KAg₂BS₃ [No. 13], gap: HSE06, wavelength: 589, thickness: 500 | r²SCAN+rVV10 with independent particles and HSE06's gap, where absorption reaches 1 per μm | optical absorption edge taken at α = 1 μm⁻¹: 3.09 eV